Computed values

Compound & Method & Cell volume per atom [A^3/atom] \\
\hline
stannite InZn$_2$CuS$_4$ & r2SCAN+rVV10 & 20 \\